Computed values

formula & symmetry & method & result \\
\hline
orthorhombic Al2Ga2PSb3 & No. 25 & HSE06 & cell volume 213.9 Å³; number of atoms in the cell 8 \\
orthorhombic Al2InP3 & No. 36 & CHGNet 0.3.0 (machine-learned potential) & cell volume 533.2 Å³; number of atoms in the cell 24; volume per atom 22.22 Å³ \\
InGa3B4Se8 & P3m1 & MACE-MPA-0+D3(BJ) (machine-learned potential) & cell volume 337.9 Å³; number of formula units Z 1 \\
tetragonal GeIr2Zn & No. 123 & rev-vdW-DF2 & cell volume (4 atoms) 56.37 Å³ \\
ZnInGaTe4 & I-4 & r2SCANh & cell volume 452.5 Å³; number of atoms in the cell 14; volume per atom 32.32 Å³ \\
Zr3MoN6 & R3 & r²SCAN & cell volume (hexagonal axes, Z = 3) 375.3 Å³ \\
orthorhombic AlO4Ta & No. 36 & PBEsol & cell volume (24 atoms) 286.0 Å³ \\
orthorhombic Si2TiZr & No. 47 & PBEsol & cell volume 63.26 Å³; number of atoms in the cell 4 \\